DFT results

At the r2SCAN, against HSE06's band edges level, a Ti atom occupying a Nb lattice site (TiNb) in rhombohedral Li4TaNb3O12 (R3) shows a defect's donor level, below the conduction-band bottom of 3.80 eV, a defect's acceptor level, above the valence-band top of 1.23 eV, a defect's deepest level, from the nearer band edge of 1.23 eV, a peak of the defect's emission of 2.72 eV and a defect's classical barrier to capture of 1.46 eV.

According to r2SCAN+rVV10, against HSE06's band edges, a Ge atom occupying a Se lattice site (GeSe) in cinnabar-type mercury(II) selenide has a defect's donor level, below the conduction-band bottom of 0.84 eV, a defect's acceptor level, above the valence-band top of 0.77 eV and a defect's deepest level, from the nearer band edge of 0.65 eV.

At the r2SCAN+rVV10, against HSE06's band edges level, a F interstitial (F(i)) in monoclinic Zn3TeSe2 (Cc) shows a defect's donor level, below the conduction-band bottom of 1.83 eV, a defect's acceptor level, above the valence-band top of 0.45 eV and a defect's deepest level, from the nearer band edge of 0.45 eV.

At the r2SCAN+rVV10, against HSE06's band edges level, a Mo atom occupying a P lattice site (MoP) in triclinic AgP15 (P-1) shows a defect's donor level, below the conduction-band bottom of 0.92 eV, a defect's acceptor level, above the valence-band top of 1.06 eV and a defect's deepest level, from the nearer band edge of 0.73 eV.

According to r2SCAN+rVV10, against HSE06's band edges, a H interstitial (H(i)) in tetragonal AgCuBeSiTe4 (I-4) has a defect's donor level, below the conduction-band bottom of 1.17 eV, a defect's acceptor level, above the valence-band top of 0.57 eV, a defect's deepest level, from the nearer band edge of 0.57 eV and a formation energy of interstitial H⁺ at the valence-band top of 1.29 eV.

At the r2SCAN, against HSE06's band edges level, a Pt atom occupying an Al lattice site (PtAl) in orthorhombic Al2SnO5 (Cmcm) shows a defect's donor level, below the conduction-band bottom of 1.49 eV, a defect's acceptor level, above the valence-band top of 3.61 eV and a defect's deepest level, from the nearer band edge of 1.49 eV.

At the r2SCAN, against HSE06's band edges level, a P interstitial (P(i)) in orthorhombic ZrSnO4 (Cmmm) shows a defect's donor level, below the conduction-band bottom of 0.39 eV, a defect's acceptor level, above the valence-band top of 3.51 eV and a defect's deepest level, from the nearer band edge of 1.35 eV.

According to r2SCAN+rVV10, against HSE06's band edges, a H interstitial (H(i)) in orthorhombic Ca2BeAs2 (Ibam) has a defect's donor level, below the conduction-band bottom of 0.73 eV, a defect's acceptor level, above the valence-band top of 0.55 eV, a defect's deepest level, from the nearer band edge of 0.55 eV and a formation energy of interstitial H⁺ at the valence-band top of 1.03 eV.

At the r2SCAN, against HSE06's band edges level, interstitial N in Sc3IrO6 (R-3) shows a defect's donor level, below the conduction-band bottom of 3.08 eV, a defect's acceptor level, above the valence-band top of 1.65 eV and a defect's deepest level, from the nearer band edge of 1.87 eV.

At the r2SCAN, against HSE06's band edges level, a Cu interstitial (Cu(i)) in alpha-dibismuth trimolybdenum dodecaoxide shows a defect's donor level, below the conduction-band bottom of 0.09 eV and a defect's deepest level, from the nearer band edge of 1.83 eV.

According to r2SCAN, against HSE06's band edges, interstitial Ag in FeGeSi30 (P1) has a defect's donor level, below the conduction-band bottom of 0.40 eV and a defect's deepest level, from the nearer band edge of 0.40 eV.

At the r2SCAN, against HSE06's band edges level, an Au interstitial (Au(i)) in triclinic zinc molybdenum oxide (P-1) shows a defect's donor level, below the conduction-band bottom of 1.22 eV, a defect's deepest level, from the nearer band edge of 1.22 eV and a defect's acceptor level, above the valence-band top of 3.87 eV.

According to r2SCAN+rVV10, against HSE06's band edges, a Cl interstitial (Cl(i)) in monoclinic Bi4SeS5 (C2/m) has a defect's donor level, below the conduction-band bottom of 0.06 eV, a defect's acceptor level, above the valence-band top of 0.93 eV and a defect's deepest level, from the nearer band edge of 0.06 eV.

According to a hydrogen-like model (on r2SCAN+rVV10's band mass), a Si interstitial (Si(i)) in tetragonal Bi2OS2 (P4/nmm) (remark: a hydrogen-like estimate) has a defect's donor level, below the conduction-band bottom of 0.00 eV.

At the r2SCAN, against HSE06's band edges level, Cr on Ge's site in Cu2GeO3 (Cc) shows a defect's donor level, below the conduction-band bottom of 1.20 eV, a defect's deepest level, from the nearer band edge of 0.35 eV, a peak of the defect's emission of 0.63 eV and a defect's classical barrier to capture of 0.47 eV.